Simulation summary

Co2 Cu3 Hf3 (P6̄2m, #189) / r²SCAN / cell volume V (Z = 1) 121.6 Å³ / volume per atom 15.20 Å³
Re2MoO9 (P-3m1) / PBEsol / volume of the unit cell (Z = 1) 161.2 Å³
Ag1 Bi1 I1 P1 (R3m, #160) / MACE-MPA-0+D3(BJ) (machine-learned potential) / unit-cell volume (hexagonal axes) 313.2 Å³ / number of atoms in the cell 12
Cs1 Sc1 Se2 (R3m, #160) / r²SCAN / volume of the conventional unit cell (hexagonal axes, Z = 3) 353.3 Å³
anhydrite (CaSO₄) / r2SCAN+rVV10 / cell volume V 299.8 Å³ / number of atoms in the cell 24
B2 CoAl (Pm3̄m, #221) / vdW-DF-cx / unit-cell volume 22.65 Å³ / number of formula units Z 1 / volume per atom 11.32 Å³
C40 TaSi2 (P6422) / SevenNet-l3i5 (machine-learned potential) / unit cell volume (9 atoms) 132.2 Å³
cubic SrZrO₃ / RPBE / unit cell volume (5 atoms) 73.99 Å³ / volume per atom 14.80 Å³
YAsO3 (Pnma) / HSE06 / unit cell volume 276.0 Å³ / number of formula units Z 4
B2 MgAg (Pm3̄m, #221) / SCAN / conventional cell volume (2 atoms) 35.08 Å³ / volume per atom 17.54 Å³
Cd1 Mg2 Se3 (C2/m, #12) / r²SCAN / unit cell volume 512.9 Å³ / number of atoms in the cell 24
Ni3AgCu4 (Pmm2) / r²SCAN / cell volume 94.24 Å³ / number of formula units Z 1